DFT results

- Zn2CdK2Te4 (space group C2/m): r2SCAN+rVV10 energy separation between the two highest valence bands 0.42 eV
- HoB6O12H3 (space group R3c): DFT-r2SCAN energy separation between the two highest valence bands 0.00 eV
- ordered LiTa0.5Nb0.5O2 (space group P-6m2): DFT-r2SCAN energy separation between the two highest valence bands 0.29 eV
- ScNaB2O5 (space group P21/c): DFT-r2SCAN energy separation between the two highest valence bands 0.00 eV
- MgAs2S4 (space group C2/m): r2SCAN+rVV10 energy separation between the two highest valence bands 0.33 eV
- CuPbAsO4 (space group P-1): DFT-r2SCAN energy separation between the two highest valence bands 0.42 eV
- FrAs2 (space group C2/m): r2SCAN+rVV10 energy separation between the two highest valence bands 0.78 eV
- K3InAs2O8 (space group C2/m): DFT-r2SCAN energy separation between the two highest valence bands 0.18 eV
- Ba2AcPaAs4 (space group P2/m): r2SCAN+rVV10 energy separation between the two highest valence bands 0.23 eV
- CdZnO2 (space group Pmn21): DFT-r2SCAN energy separation between the two highest valence bands 0.00 eV
- K5RbO3 (space group C2/m): r2SCAN+rVV10 energy separation between the two highest valence bands 0.00 eV
- RhBiSr3O6 (space group R-3c): DFT-r2SCAN energy separation between the two highest valence bands 0.22 eV